{"formula": "TiNiCa2O6", "sg": "#148", "xc": "r2SCAN+U", "3d orbital population per Ni atom (occupied states)": 7.9, "centre of gravity of the occupied Ni 3d states with respect to the top of the valence band [eV]": -3.99, "3d orbital population per Ti atom (occupied states)": 2.0, "centre of gravity of the occupied Ti 3d states with respect to the top of the valence band [eV]": -3.24, "2p orbital population per O atom (occupied states)": 5.1, "centre of gravity of the occupied O 2p states with respect to the top of the valence band [eV]": -2.21}